Computed values

Q: What does DFT (PBEsol) give for SrCa3Te2S2 (space group Cmmm)?
A: The lowest zone-center optical phonon frequency (negative if imaginary) is 22.30 cm⁻¹, the average high-frequency dielectric constant is 5.973 and the polarization-averaged long-wavelength refractive index is 2.444.

Q: What does PET-OMat-S (machine-learned potential) give for Ga3Al3P2Sb4 (space group P3m1)?
A: The lowest zone-center optical phonon frequency (negative if imaginary) is 30.02 cm⁻¹.

Q: What does MACE-MPA-0 (machine-learned potential) give for Sn2Ge3C (space group P3m1)?
A: The lowest zone-center optical phonon frequency (negative if imaginary) is 41.90 cm⁻¹.

Task: estimate the PET-OMat-S (machine-learned potential) result for Mg2BeHg3Te6 (magnesium beryllium mercury telluride) (space group P3m1).
Answer: lowest zone-center optical phonon frequency (negative if imaginary) 16.82 cm⁻¹, average lattice thermal conductivity at 300 K 0.737 W m⁻¹ K⁻¹, κ_ph(300 K) perpendicular to the c axis 0.829 W m⁻¹ K⁻¹, κ_ph ∥ c at 300 K 0.553 W m⁻¹ K⁻¹ and average κ_L at 300 K (isotopically pure) 0.742 W m⁻¹ K⁻¹

Q: What does PET-OMat-S (machine-learned potential) give for RbNaZn2Sb2 (rubidium sodium zinc antimonide) (space group P-3m1)?
A: The lowest zone-center optical phonon frequency (negative if imaginary) is 37.53 cm⁻¹, the average lattice thermal conductivity at 300 K is 0.921 W m⁻¹ K⁻¹, the κ_ph(300 K) perpendicular to the c axis is 1.265 W m⁻¹ K⁻¹, the κ_ph ∥ c at 300 K is 0.233 W m⁻¹ K⁻¹ and the average κ_L at 300 K (isotopically pure) is 0.928 W m⁻¹ K⁻¹.

Task: estimate the DFT (PBEsol) result for La2Pd2O5 (lanthanum palladium oxide) (space group P42/m) ([001]–[110] shear strain: +4.5%).
Answer: lowest zone-center optical phonon frequency (negative if imaginary) 93.79 cm⁻¹, average high-frequency dielectric constant 7.490 and polarization-averaged long-wavelength refractive index 2.737

Task: estimate the DFT (PBEsol) result for Li4AgCl5 (space group R3m).
Answer: lowest zone-center optical phonon frequency (negative if imaginary) 20.94 cm⁻¹, average high-frequency dielectric constant 2.807, polarization-averaged long-wavelength refractive index 1.675 and refractive index difference n_e − n_o -0.008

Q: What does MACE-MPA-0 (machine-learned potential) give for Ti2Ta2Cr2C3 (titanium tantalum chromium carbide) (space group C2/m)?
A: The lowest zone-center optical phonon frequency (negative if imaginary) is 96.08 cm⁻¹.